At the r2SCAN+rVV10 level, Be2SnF6 in Cmmm shows a net magnetisation per formula unit of 0.00 μ_B.

According to r2SCAN+rVV10, ZrTaV2Se6 in P-1 has a net magnetisation per formula unit of 0.00 μ_B.

According to GGA-PBEsol, Ti6Fe2CoIr3 in I4mm (remark: another spin order may be lower) has a net magnetisation per formula unit of 0.76 μ_B.

At the r²SCAN level, ThCuBiO in P4/nmm shows a net magnetisation per formula unit of 0.00 μ_B.

At the r²SCAN level, AgAsTeO6 in P-31c shows a net magnetisation per formula unit of 0.00 μ_B.

According to r²SCAN, Ru4B5 in P63/mmc has a net magnetisation per formula unit of 0.00 μ_B.

According to r2SCAN+rVV10, CsCaBr2Cl in I4/mmm has a net magnetisation per formula unit of 0.00 μ_B.

According to r2SCAN+rVV10, CsTaF6 (cesium hexafluorotantalate) in R-3 has a net magnetisation per formula unit of 0.00 μ_B.

At the r²SCAN level, LaCdPTe in P3m1 shows a net magnetisation per formula unit of 0.00 μ_B.

At the r²SCAN level, KLuMg(CN2)F4 in Pnma shows a net magnetisation per formula unit of 0.00 μ_B.

At the GGA-PBEsol level, Li2IrH3 in Immm shows a net magnetisation per formula unit of 0.00 μ_B.

At the r²SCAN level, CsLi4Pb2Cl13 in P-1 shows a net magnetisation per formula unit of 0.00 μ_B.

According to HSEsol, Li2AgVO4 in Pmn21 has a net magnetisation per formula unit of 0.00 μ_B.

At the vdW-DF-cx level, PbNdO in P4/nmm (remark: 4f moments left out) shows a net magnetisation per formula unit of 0.00 μ_B.

According to r²SCAN, Ca2Co3O7 in C2/m (remark: the magnetic order is undecided) has a net magnetisation per formula unit of 0.00 μ_B.

At the GGA-PBEsol level, Co2Al3 in R-3m (remark: another spin order may be lower) shows a net magnetisation per formula unit of 1.08 μ_B.

According to r²SCAN, Li3Sr2CuSi2O8 in P21212 has a net magnetisation per formula unit of 0.00 μ_B.

According to r²SCAN, Pd2Se in Pnma has a net magnetisation per formula unit of 0.00 μ_B.

At the GGA-PBEsol level, cubic tin monophosphide shows a net magnetisation per formula unit of 0.00 μ_B.

According to r²SCAN, Cs2FeGeTe4 in I-42m (remark: another spin order may be lower) has a net magnetisation per formula unit of 4.0 μ_B.

At the MS2 level, Sr2FeRuO6 in Fm-3m (remark: other calculations of this phase find no net moment) shows a net magnetisation per formula unit of 7.74 μ_B.

According to r2SCAN+rVV10, CsZnBr3 in Pm-3m has a net magnetisation per formula unit of 0.00 μ_B.

According to r2SCAN+rVV10, Nd3Ni2Al5 in P4/mbm (remark: 4f moments left out) has a net magnetisation per formula unit of 0.00 μ_B.

According to PBEsol+SOC, DyMn2Si2 in I4/mmm (remark: other calculations of this phase find no net moment) has a net magnetisation per formula unit of 8.12 μ_B.